Q: What does r²SCAN with HSE06 band edges give for a Ba vacancy defect in double perovskite Ba2CaTeO6 (remark: further charges may be stable)?
A: The transition level above valence band (-1/-2) is 1.03 eV and the transition level below conduction band (-1/-2) is 4.19 eV.

Task: estimate the r²SCAN result for CdGeAs2 (P-4m2).
Answer: calculated band gap 0.0 eV
As measured, CdGeAs2 (phase not stated) has a band gap of 0.53 eV (crystalline state, from electrical measurements).

Q: What does OFR2 give for CrTi2NbN4 (C2/m) (remark: doubtful: it includes the strain energy of another functional's geometry)?
A: The formation energy is -1.4 eV/atom.

Q: What does r²SCAN give for MgPd2Au6 (P4_2/mnm)?
A: The plasma frequency is 5.86 eV, the rms Fermi velocity is 9.11 ×10⁵ m/s, the resistivity times mean free path is 14.0 ×10⁻¹⁶ Ω m², the lowest plasma frequency is 5.66 eV, the highest plasma frequency is 5.95 eV and the resistivity times mean free path along best axis is 13.5 ×10⁻¹⁶ Ω m².

Task: estimate the r²SCAN result for HfCoIrZn (F-43m).
Answer: mean Bader charge (Hf) 1.68 e, mean Bader charge (Co) -0.29 e, mean Bader charge (Ir) -1.66 e and mean Bader charge (Zn) 0.27 e

Q: What does HSE06+SOC give for holes in NaCdAs (Pnma)?
A: The Seebeck coefficient at 600 K (doping 1e+18 per cm³) is -92 μV/K, the Seebeck coefficient at 600 K (doping 1e+19 per cm³) is 280 μV/K, the Seebeck coefficient at 600 K (doping 1e+20 per cm³) is 196 μV/K and the Seebeck coefficient at 600 K (doping 1e+21 per cm³) is 77 μV/K.

Task: estimate the PBEsol+DMFT result for Y3TiCo8 (R3m).
Answer: largest lasting moment of a d shell in the paramagnet 0.323 μB, largest instantaneous moment of a d shell 1.648 μB and mass enhancement of the quasiparticles 1.541

Task: estimate the HSE06 result for substitutional N on the O site adjacent to substitutional Hf on the Si site in α-quartz SiO2 (remark: the host may rearrange around Hf_Si–N_O(+4); Hf_Si–N_O(+4) may not be converged).
Answer: net spin moment (charge +4) 1 μB